Simulation summary

- Al2 As1 B2 N3 (P3m1, #156): PBE+D3(BJ) cell volume (8 atoms) 81.31 Å³